Simulation summary

* Pb₃SnZnTe₅ in R3m, rhombohedral: MS0 (remark: doubtful: it includes the strain energy of another functional's geometry) E_f -0.3 eV/atom